{"formula": "LiMg8Zn4Ta7N20", "sg": "P1", "xc": "r2SCAN meta-GGA", "calculated electronic band gap [eV]": 2.4}
{"formula": "Ta2O5 (tantalum(V) oxide)", "sg": "Cmmm", "xc": "DD-RSH-CAM+SOC", "calculated electronic band gap [eV]": 4.7, "experiment": "Ta2O5 (phase not stated): band gap 4.2 eV (300 K)"}
{"formula": "Cu2SiSeS2", "sg": "Imm2", "xc": "HSE06 hybrid DFT", "calculated electronic band gap [eV]": 1.3}
{"formula": "Ba2NF", "sg": "Fd-3m", "xc": "HSE06 hybrid DFT", "calculated electronic band gap [eV]": 1.7}
{"formula": "BeZn3SeTe3", "sg": "Cm", "xc": "HISS", "calculated electronic band gap [eV]": 2.3}
{"formula": "Hf4SnS6Se4", "sg": "P3m1", "case": "under an applied pressure of 0.5 GPa", "xc": "HSE06 hybrid DFT", "calculated electronic band gap [eV]": 1.2}
{"formula": "RbCuCl3 (rubidium copper trichloride)", "sg": "C2/c", "xc": "HSE06 hybrid DFT", "calculated electronic band gap [eV]": 2.7}
{"formula": "Zr2Ni2InSb", "sg": "I-42d", "xc": "r2SCAN meta-GGA", "calculated electronic band gap [eV]": 0.6}